monoclinic Cs₂₀Li₂Cu₈GeNb₈MoTe₄₀ [C2]
functional: r2SCAN meta-GGA
volume of the unit cell (160 atoms): 6534 Å³

orthorhombic Sc₂BiSbO₈ [Cmmm]
functional: SevenNet-0 (machine-learned potential)
cell volume: 307.4 Å³
number of formula units Z: 2

hexagonal Hf₄BN₃ [P6₃/mmc]
functional: r2SCAN meta-GGA
unit cell volume (Z = 2): 197.6 Å³
volume per atom: 12.35 Å³

orthorhombic LaYMn₂Ru₂P₄ [C222]
functional: r2SCAN meta-GGA
unit-cell volume: 316.7 Å³
number of formula units Z: 2

orthorhombic Ga₃AlP₂As₂ [Fmm2]
functional: DFT (PBE)
cell volume: 1422 Å³
number of atoms in the cell: 64

monoclinic PbCd₂SeTe₂ [Cm]
functional: DFT (PBEsol)
unit cell volume: 821.1 Å³
number of atoms in the cell: 24
volume per atom: 34.21 Å³

tetragonal Nb₅VIn₂ [I4/mmm]
functional: HISS
unit cell volume (Z = 2): 288.8 Å³

monoclinic As₂PTe₃ [Cm]
functional: r²SCAN+D3(BJ)
unit cell volume: 1260 Å³
number of atoms in the cell: 48